HfNbSnS$_6$ (Cm) was studied in r²SCAN+D3(BJ), where its DOS within ~0.2 eV of E$_F$ equals 0.286 states/eV per atom.
Within r²SCAN+rVV10, cubic LaNi$_2$(110)/hexagonal MnSb(10$\bar{1}$0) is found to have an ideal work of separation of 2.34 J/m2, a shortest nearest-neighbor distance across the interface of 2.49 Å and a contact potential difference Φ(film) − Φ(substrate) of -1.83 eV.
Within r²SCAN, Ta$_5$NbIr$_2$ (P$\bar{4}$m2) is found to have an absorption cross section per particle volume (C$_{abs}$/V) for a small sphere immersed in water, 400 to 700 nm of 8.9 μm²/μm³ and an absorption cross section per particle volume (C$_{abs}$/V) for a small sphere immersed in water, 700 to 1350 nm of 3.3 μm²/μm³.
the (11$\bar{1}$) Hg$_3$Ga$_2$S$_2$Cl$_4$ surface (C2/m) was studied in r²SCAN, where its surface ionization potential equals 6.53 eV.
K$_3$VO(CO$_3$)(O$_2$)$_2$ (Cm) was studied in r²SCAN, where its maximum e$_{33}$ over all directions equals 0.23 C/m2, its highest longitudinal piezoelectric charge constant d equals 9.5 pC/N, its highest piezoelectric d constant for shear deformation equals 18.1 pC/N, its hydrostatic d coefficient magnitude equals 2.0 pC/N, its largest longitudinal open-circuit electric field per unit uniaxial stress equals 160 mV m/N and its maximum piezoelectric coupling k² for the thickness mode equals 1.5 %.
Within HSEsol, a (10-10) film of CdO (about 13 Å thick, with S for the outermost O) is found to have a conduction band minimum below the vacuum level of 5.86 eV.
Y6MgTe8 (Fm-3m) was studied in r²SCAN+rVV10, where its yttrium electric field gradient (V$_{zz}$) equals 0.45 ×10²¹ V/m², its EFG asymmetry parameter η at the Y site equals 0.32 and its magnesium electric field gradient (V$_{zz}$) equals 0.00 ×10²¹ V/m².
Within r²SCAN, the 193Ir Mössbauer spectrum of SrIrGa4 (Cmcm) is found to have an Ir Mössbauer shift δ (w.r.t. Ir metal) of 0.59 mm/s.
La2Al3Si4 (Cmce) was studied in r²SCAN, where its ρλ along the worst axis equals 48.4 ×10⁻¹⁶ Ω m².
Mg(H$_2$SO$_4$)$_2$(HSO$_4$)$_2$ (P2$_1$/c) was studied in r²SCAN+rVV10, where its average electron effective mass equals 0.55 m_e.
Within r²SCAN, InGaMoO6 (P42nm) is found to have a compression modulus of 202 GPa.
Experiment gives Pb3Zn3V2TeO14 (cheremnykhite) a refractive index of 1.997 (at 589 nm, greatest principal value). Within r²SCAN, Pb$_3$Zn$_3$V$_2$TeO$_{14}$ (P321) is found to have an optical permittivity ε$_{opt}$ of 4.18, a refractive index of 2.04, an optical anisotropy Δn of 0.012, a reflectance in the transparent region below the gap of 0.118, an α$_{el}$ of 41.2 Å³ per formula unit and a highest polar LO phonon frequency of 900 cm^-1.
Within r²SCAN with HSE06 band edges, Ga$_{\mathrm{S}}$ in Y$_3$GaS$_6$ (Cmc2$_1$) (site 4a at 0 0.46 0.77) (remark: further charges may be stable) is found to have a (3+/2+) charge transition level above the VBM of 1.38 eV, a (3+/2+) charge transition level below the CBM of 1.72 eV, a (2+/+) charge transition level above the VBM of 1.54 eV, a (2+/+) charge transition level below the CBM of 1.55 eV, a (+/0) charge transition level above the VBM of 2.05 eV and a (+/0) charge transition level below the CBM of 1.05 eV.
Nb on W's site in CaWO4 (I41/a) was studied in DD-RSH-CAM (remark: further charges may be stable), where its (+/0) charge transition level above the VBM equals 2.39 eV, its (+/0) charge transition level below the CBM equals 4.95 eV, its (0/−) charge transition level above the VBM equals 2.48 eV and its (0/−) charge transition level below the CBM equals 4.85 eV.
Within r²SCAN, the 189Os Mössbauer spectrum of CsNpOsO6 (Imma) is found to have an Os Mössbauer isomer shift with respect to the ¹⁸⁹Ir source of -0.24 mm/s.
Within r²SCAN, V$_{\mathrm{Ti}}$ (q = 0) in Ti$_3$Rh$_5$ (Pbam) (site 2a at 0 0 0, Ti-rich) is found to have an E$_f$ of 3.47 eV.
orthorhombic NaCo2FeF8 (Cmmm, #65) was studied in r²SCAN+U, where its hull distance equals 18 meV atom⁻¹ and its mass per unit volume equals 3.99 g/cm³.
Co3In2O8 (C2/m) was studied in r²SCAN, where its mass per unit volume equals 6.58 g/cm³, its energy relative to competing phases equals 7 meV atom⁻¹, its cohesive energy (E$_{coh}$) equals 4.68 eV/atom and its Fermi-level density of states equals 0.25 per eV per atom.
Within GW (G₀W₀@r²SCAN), K$_2$NaSbSeS$_3$ (Cm) (start: r²SCAN) is found to have a computed band gap E$_g$ of 3.86 eV.
Within r²SCAN+rVV10, R-3m KYS2(0001) on R-3m TlErS2(0001) is found to have an ideal work of separation of 1.06 J/m2, a shortest nearest-neighbor distance across the interface of 3.17 Å and an interface dipole (ID) of -3.10 eV.
cubic BeS(100) grown on rhombohedral CdCN$_2$(01$\bar{1}$2) was studied in r²SCAN+rVV10 with HSE06 band edges, where its ΔE$_v$ (film relative to the substrate) equals -0.66 eV and its ΔE$_c$ (film relative to the substrate) equals -0.18 eV.
Within r²SCAN, the (110) Sr$_6$Co(CN$_2$)$_2$N$_3$ surface (P2$_1$2$_1$2) (2 Sr termination above N, from the bulk band edges) (remark: The ionisation energy lies outside the usual range, so it may be wrong) is found to have a conduction band minimum below the vacuum level of 1.90 eV.
BaCa2Au2 (I4/mmm) was studied in r²SCAN, where its ħω_p equals 3.36 eV, its Fermi velocity v$_F$ (rms) equals 4.88 ×10⁵ m/s, its interconnect figure of merit ρλ equals 22.4 ×10⁻¹⁶ Ω m², its smallest intraband plasma frequency equals 3.29 eV, its maximum Drude plasma frequency equals 3.40 eV and its resistivity–mean free path product along the best axis equals 22.0 ×10⁻¹⁶ Ω m².
Within GW (G₀W₀@r²SCAN), ZnGeAsP (I212121) is found to have a computed min. direct gap of 1.68 eV, a Z(VBM) of 0.77, a Z(CBM) of 0.78, a computed band gap in the presence of spin-orbit coupling of 1.63 eV and a computed lowest direct bandgap including spin-orbit interaction of 1.63 eV.
The (110) surface of Ba2LuIrO6 (Fm-3m) (ending in 2 O over Ba2LuIrO2) was studied in r²SCAN, where its mean in-plane tensile surface stress equals 0.2 N/m.
Within r²SCAN, tetragonal DyCo2Ge2 (I4/mmm, #139) is found to have an average net Bader charge per Dy atom of 1.64 e, an average net Bader charge per Co atom of -0.28 e and an average net Bader charge per Ge atom of -0.53 e.
Within r²SCAN, CoPd$_5$ (P$\bar{6}$2m) is found to have a mass per unit volume of 11.3 g/cm³.
SrFe(PO4)F2 (P21/c) was studied in r²SCAN+U, where its formation energy from the elements equals -2.90 eV/atom.
Within r²SCAN, HfAs$_8$O$_{18}$ (C2/c) is found to have an average electron effective mass of 2.00 m_e.
Within r²SCAN, the (110) ScF$_3$ surface (Pm$\bar{3}$m) is found to have a surface energy per unit area of 0.82 J/m2.
Within r²SCAN, Ba3Mg2In9 (Immm) is found to have a magnesium electric field gradient (V$_{zz}$) of 0.28 ×10²¹ V/m², an EFG asymmetry parameter η at the Mg site of 0.55, a magnitude of the Mg quadrupole coupling constant of 1.37 MHz and a position of the highest-frequency peak in the magnesium NQR spectrum of 0.390 MHz.
Within r²SCAN+rVV10 with HSE06 band edges, cubic BaF$_2$(111) grown on orthorhombic Li$_2$PdO$_2$(001) is found to have a ΔE$_v$ (film relative to the substrate) of -4.01 eV and a ΔE$_c$ (film relative to the substrate) of 1.58 eV.